Computed values

Q: What does MS-PBEl give for Mg2Co3As (R-3m, no. 166) (remark: other calculations of this phase find no net moment)?
A: The magnetic moment per formula unit is 2.20 μB.

Task: estimate the r2SCAN meta-GGA result for Co3GaGe2 (P6/mmm, no. 191).
Answer: magnetic moment per formula unit 0.00 μB

Q: What does r2SCAN meta-GGA give for Bi2O3 (P2_12_12_1, no. 19)?
A: The magnetic moment per formula unit is 0.00 μB.

Q: What does r²SCAN+U give for NaNpW2O8 (I-4, no. 82)?
A: The magnetic moment per formula unit is 4.00 μB.

Task: estimate the r2SCAN meta-GGA result for CsRuIrGeAs (Imm2, no. 44).
Answer: magnetic moment per formula unit 0.00 μB

Q: What does r2SCAN meta-GGA give for Ce7Y2Pt2Pa2O24 (Cm, no. 8)?
A: The magnetic moment per formula unit is 0.00 μB.

Task: estimate the HSE06+D3 result for Mg3BeSe4 (I-42m).
Answer: magnetic moment per formula unit 0.00 μB

Q: What does HSE06 hybrid DFT give for TiFe2Ga (P4/mmm) (remark: doubtful; another spin order may be lower)?
A: The magnetic moment per formula unit is 2.98 μB.

Task: estimate the r2SCAN meta-GGA result for MgAg2VF7 (Imma).
Answer: magnetic moment per formula unit 0.00 μB

Task: estimate the r²SCAN+rVV10 result for K3Ce3PuS8 (R-3m, no. 166).
Answer: magnetic moment per formula unit 7.00 μB

Q: What does r2SCAN meta-GGA give for CaCu2NiV2O8(OH)2 (P2_1, no. 4)?
A: The magnetic moment per formula unit is 0.00 μB.

Q: What does r2SCAN meta-GGA give for CoCN2 (P6_3/mmc, no. 194)?
A: The magnetic moment per formula unit is 0.00 μB.

Task: estimate the r²SCAN+U result for NaLi2FeF6 (Fm-3m).
Answer: magnetic moment per formula unit 0.00 μB

Q: What does r²SCAN+rVV10 give for CuAsSe (Cmc2_1, no. 36)?
A: The magnetic moment per formula unit is 0.00 μB.

Q: What does r2SCAN meta-GGA give for Nb3AsTe3 (P6_3/m, no. 176)?
A: The magnetic moment per formula unit is 0.00 μB.

Task: estimate the r2SCAN meta-GGA result for Ni2BeSi (Fm-3m).
Answer: magnetic moment per formula unit 0.00 μB

Q: What does r2SCAN meta-GGA give for ZrRu2Zn (P4/mmm, no. 123)?
A: The magnetic moment per formula unit is 0.54 μB.

Q: What does r2SCAN meta-GGA give for Ta4Si3 (Pnma, no. 62)?
A: The magnetic moment per formula unit is 0.00 μB.

Task: estimate the r2SCAN meta-GGA result for KNiCoS2 (I-4m2, no. 119) (remark: the magnetic order is undecided).
Answer: magnetic moment per formula unit 0.00 μB

Q: What does r2SCAN meta-GGA give for HfMn2C2 (P6_3/mmc, no. 194)?
A: The magnetic moment per formula unit is 4.36 μB.

Q: What does DFT-LDA give for Ni3Pd (Fm-3m, no. 225) (remark: another spin order may be lower)?
A: The magnetic moment per formula unit is 1.93 μB.

Q: What does r2SCAN meta-GGA give for Ga2Nb5O10 (Amm2)?
A: The magnetic moment per formula unit is 0.00 μB.

Q: What does r²SCAN+rVV10 give for Ra2InSb2F (P42/mcm)?
A: The magnetic moment per formula unit is 0.00 μB.

Q: What does r2SCAN meta-GGA give for CoGeO4 (Cmmm, no. 65)?
A: The magnetic moment per formula unit is 1.00 μB.

Task: estimate the DFT (PBEsol) result for Ti4CN3 (Amm2, no. 38) (remark: another spin order may be lower).
Answer: magnetic moment per formula unit 0.63 μB

Task: estimate the r2SCAN meta-GGA result for Rh2TiIn (P4/mmm, no. 123) (remark: the magnetic order is undecided).
Answer: magnetic moment per formula unit 0.00 μB

Task: estimate the r2SCAN meta-GGA result for PtCuGa4 (P4/mmm, no. 123).
Answer: magnetic moment per formula unit 0.00 μB

Task: estimate the DFT (PBE) result for VMn2AlO6 (R3, no. 146) (remark: not the ground state).
Answer: magnetic moment per formula unit 10.0 μB

Task: estimate the r²SCAN+U result for Na2CoPt2O6 (C2/m).
Answer: magnetic moment per formula unit 3.00 μB

Q: What does HSE06 hybrid DFT give for NiO (Fm-3m) (remark: not the ground state)?
A: The magnetic moment per formula unit is 2.00 μB.

Q: What does HLE17 give for MnFe2Ga (Fm-3m) (remark: not the ground state)?
A: The magnetic moment per formula unit is 7.72 μB.

Task: estimate the DFT (PBE) result for Pd3Tl (I4/mmm).
Answer: magnetic moment per formula unit 0.00 μB